Q: What does DFT (r2SCAN) give for La7Sn3N2 (Cmmm)?
A: The formation energy per atom is -1.08 eV per atom.

Task: estimate the DFT (PBEsol) result for rhombohedral ordered In0.4Al0.6P (R3m).
Answer: formation energy per atom -0.40 eV per atom